DFT results

Formula; Space group; Method; cV(298 K) [J/(g K)]
Rb4OBr2; I4/mmm, No. 139; r2SCAN+rVV10; 0.328
TeSe2; P21, No. 4; r2SCAN+rVV10; 0.254
witherite (barium carbonate); Pnma, No. 62; DFT-r2SCAN; 0.419
K2Sb(CO3)(PO4); P21/m; DFT-r2SCAN; 0.585
CsYCdSe3; Cmcm, No. 63; r2SCAN+rVV10; 0.254
green phase BaHo2CuO5; -; DFT-r2SCAN; 0.308
Cu2ZnSiSe2S2; C2, No. 5; DFT-r2SCAN; 0.407
Ag3Ga2AlSe6; I-4, No. 82; DFT-r2SCAN; 0.293
KTlHgSnTe4; I222, No. 23; r2SCAN+rVV10; 0.182
Cs2AgF4; Cmce, No. 64; DFT-r2SCAN; 0.363
Li2CrVO4; C2/m, No. 12; r2SCAN+U; 0.822
YSbF8; P21/m, No. 11; DFT-r2SCAN; 0.562
C8H10O8P2U; P21/c, No. 14; r2SCAN+rVV10; 0.597
NbV2Al; Fm-3m; DFT-r2SCAN; 0.403
Cu2CdGeTeS3; Cm, No. 8; DFT-r2SCAN; 0.345
FrK4H5; C2/m, No. 12; r2SCAN+rVV10; 0.493
AgTaO2F2; P21/m, No. 11; DFT-r2SCAN; 0.342
Bi2GeTe4; R-3m, No. 166; r2SCAN+rVV10; 0.172
Cd3ZnTe4; P-43m, No. 215; r2SCAN+rVV10; 0.213
CsSmMnSe3; Cmcm; r2SCAN+rVV10; 0.251
cotunnite-type europous chloride; -; r2SCAN+rVV10; 0.322
ordered inverse spinel magnesium gallium oxide; P4122, No. 91; DFT-r2SCAN; 0.557
ilmenite-type MnVO3; P-1, No. 2; r2SCAN+U; 0.622